Simulation summary

r²SCAN run on C6Hf5Ti (C2/m) finished: density of states at the Fermi energy = 0.12 per eV per atom
r²SCAN run on Ca2InMg3Pt2 (Cm) finished: density of states at the Fermi energy = 0.51 per eV per atom